compound  symmetry  theory  result
HfZr2Co  Pnma, orthorhombic  DFT (r2SCAN)  energy above the convex hull 91 meV per atom; cohesive energy of the solid 5.73 eV atom⁻¹; density of states at the Fermi level 1.20 per eV per atom; bare Sommerfeld coefficient 11.32 mJ/(mol K²); mass density 8.78 g/cm³; DFT+SOC formation energy -0.118 eV atom⁻¹
Ca3(BH4)3(BO3)  Cmc21  DFT (r2SCAN)  Cv (T = 50 K) 35 J/(mol K); Cv (T = 100 K) 108 J/(mol K); Cv (T = 200 K) 209 J/(mol K); Cv (T = 298 K) 264 J/(mol K); Cv (T = 600 K) 374 J/(mol K); Cv (T = 1000 K) 451 J/(mol K)